Calculated properties

Formula & Space group & Method & Hole self-trapping energy [eV] & Depth of the self-trapped hole's level [eV] \\
\hline
M'-type YTaO4 & - & r²SCAN & 0.50 & 1.84 \\
brucite Mg(OH)2 & P-3m1 & r2SCAN+rVV10 & 0.86 & 2.87 \\